First-principles data

crystal & space group & functional & width of the hyperbolic range of photon energy [eV] & chroma C* & lightness L* & redness a* & yellowness b* & least plasma energy over polarisations [eV] \\
\hline
Y2SnSb & Cmcm & r2SCAN+rVV10 & 0.00 & 3 & 71 & 2 & -2 & 2.03 \\
LiSn2Te3 & Immm & r2SCAN+rVV10 & 0.08 & 2 & 78 & -1 & 1 & 2.71 \\